Calculated properties

crystal, symmetry, theory, volume of the unit cell [Å³], number of atoms in the cell
gold, -, r²SCAN, 70.31, 4
Y₃Ir₂Cu, Pnma, r²SCAN, 517.0, 24